r2SCAN gives RbHgF4 in C2/c, No. 15 a hole mass 2° off the a-axis of 14 m₀.

r2SCAN gives Li2Ti2CoIrSi2 in P-4m2 an in-plane (ab) hole effective mass of 1.4 m₀ and a c-axis hole effective mass of 4.5 m₀.